compound & symmetry & method & result \\
\hline
Li$_{18}$Pb$_5$Si$_3$ & P3m1 & DFT-PBE & unit cell volume (26 atoms) 476.3 Å³ \\
SrGeN & P4/nmm & MACE-MPA-0 (machine-learned potential) & cell volume V (Z = 2) 115.0 Å³ \\
Na2UTe2O10 & C2/m, monoclinic & DFT-r2SCAN & cell volume (Z = 2) 418.5 Å³; volume per atom 13.95 Å³ \\
trirutile CoSb$_2$O$_6$ & - & DFT-PBE & unit cell volume (18 atoms) 218.8 Å³ \\
Hf$_2$VN$_4$ & Pnma & DFT-r2SCAN & volume of the conventional unit cell 304.6 Å³; number of atoms in the cell 28; volume per atom 10.88 Å³ \\
trigonal Te & - & PBEsol+D3(BJ) & unit cell volume 90.00 Å³; number of atoms in the cell 3 \\
Mg3ScAg4 & P4/mmm & r2SCAN+D3(BJ)-ATM & volume of the conventional unit cell (8 atoms) 146.4 Å³ \\
chalcopyrite CuGaS$_2$ & I-42d & SCAN+rVV10 & volume of the unit cell 293.1 Å³; number of formula units Z 4; volume per atom 18.32 Å³ \\
LiSrGaN$_2$ & C2/m & DFT-r2SCAN & unit cell volume 779.4 Å³; number of formula units Z 12; volume per atom 12.99 Å³ \\
Ba$_2$ZnSeO$_6$ & Fm-3m & vdW-DF3-opt2 & volume of the unit cell (Z = 4) 514.9 Å³ \\
BaClBr & Pnma & DFT-HSE06 & unit cell volume 416.9 Å³; number of formula units Z 4 \\
BaSrMgIrO$_6$ & F-43m & DFT-r2SCAN & volume of the unit cell (Z = 4) 509.2 Å³ \\